DFT results

DFT (r2SCAN) predicts that In2Sr8Ge [C2/m] (remark: metallic, and in good metals electrons carry most of the heat) has a B/G of 1.53, a vl of 3.18 km/s, a shear wave velocity of 1.88 km/s, a mean sound velocity vm of 2.08 km/s, a characteristic Debye temperature Θ of 182 K and a κL,min of 0.33 W/(m·K).
DFT (r2SCAN) predicts that Ti2O(PO4)2·2H2O [P-1] has an elastic constant C45 of -6.0 GPa, an elastic constant C46 of -3.9 GPa and an elastic constant C56 of -8.1 GPa.